Simulation summary

[r²SCAN+rVV10] NbVO₂F₆ (Amm2, no. 38): unit-cell volume (20 atoms) = 246.8 Å³, volume per atom = 12.34 Å³